DFT results

Ta3TeI3Br4 (#156) by HSE06 hybrid DFT => computed least direct gap 1.44 eV, computed band gap with spin-orbit coupling 1.35 eV, computed least direct gap with spin-orbit coupling 1.37 eV
cubic yttrium sesquioxide, vacancy–Ge complex (V_Y–Ge_Y) by HSE06 hybrid DFT (remark: the host may rearrange around Ge_Y–v_Y(+1)) => binding energy (positive if they attract) (Ge_Y(+1) + v_Y(0) → Ge_Y–v_Y(+1)) 1.17 eV
Sc6Cu5Ge (#71) by r2SCAN meta-GGA => electrons per atom (filled shells, Sc 3d) 1.9, band centre from the Fermi level (filled shells, Sc 3d) -2.00 eV, electrons per atom (filled shells, Cu 3d) 9.7, band centre from the Fermi level (filled shells, Cu 3d) -3.35 eV, electrons per atom (filled shells, Ge 4s) 1.5, band centre from the Fermi level (filled shells, Ge 4s) -8.99 eV
double perovskite NaLa2RuO6 by r2SCAN and HSE06 => strongest infrared line 376 cm-1, strongest infrared line's intensity 1240 km/mol, total infrared intensity 9674 km/mol, highest polar longitudinal frequency 682 cm-1
Fe3Ir (Immm) by r2SCAN meta-GGA => interband ε2 (0.5 eV) 52, interband ε2 (0.75 eV) 43, interband ε2 (1 eV) 35, interband ε2 (1.25 eV) 32, interband ε2 (1.5 eV) 27, interband ε2 (2 eV) 21
Sc12Co6Ag (#204) by r2SCAN meta-GGA => mean Bader basin volume (Sc) 13.9 Å³, mean Bader basin volume (Co) 23.8 Å³, mean Bader basin volume (Ag) 37.6 Å³
KAt (Fm-3m) by r2SCAN+rVV10 => electron density of states mass 0.27 m_e, effective density of conduction states at 300 K 3.5e+18 per cm³, distance to the next conduction band 2.86 eV, hole mass 2.0 m_e, hole density of states mass 3.6 m_e, effective density of valence states at 300 K 1.7e+20 per cm³
MoCr2Si6 (#21) by r2SCAN meta-GGA => quadrupole coupling size (Cr) 3.72 MHz, highest NQR line (Cr) 2.12 MHz
YMn6Ga2Sn4 (P6/mmm) by r2SCAN meta-GGA => density of states within about 0.4 eV of the Fermi level 0.601 states/eV per atom, spin polarisation near the Fermi level -35.52 %, largest spin moment on one atom 2.766 μB
LaPtSbO6 (#149), at 600 K by r2SCAN meta-GGA => frequency below which heat is carried in 100 nm grains (50%) 75 cm-1, frequency below which heat is carried in 100 nm grains (90%) 208 cm-1
ZnInGaTeSe3 (#1) by r2SCAN and r2SCAN+rVV10 (remark: signs depend on the cell's orientation) => Pockels coefficient (r61) -0.20 pm/V, Pockels coefficient (r42) 0.15 pm/V, Pockels coefficient (r21) -0.14 pm/V, Pockels coefficient (r11) 0.10 pm/V, Pockels coefficient (r51) 0.06 pm/V, Pockels coefficient (r62) 0.02 pm/V
MgCdTe2 (P-4m2) by ensemble Monte Carlo (on r2SCAN's valleys corrected by HSE06) => mean velocity of electrons over their first 50 nm at 100 kV/cm 2.99 10⁷ cm/s, drift velocity of electrons at 100 kV/cm 0.87 10⁷ cm/s